Computed values

[r2SCAN+rVV10 and r2SCAN] Sr2GeSe4 in Ama2 (remark: signs depend on the cell's orientation): piezoelectric strain coefficient (d15) = -37.3 pC/N, piezoelectric strain coefficient (d24) = 13.5 pC/N, piezoelectric strain coefficient (d31) = -15.3 pC/N, piezoelectric strain coefficient (d32) = 3.0 pC/N, piezoelectric strain coefficient (d33) = 10.8 pC/N
[PBEsol + SOC] HfCuGe in I4/mmm: plasma energy (a) = 4.4 eV, plasma energy (c) = 3.8 eV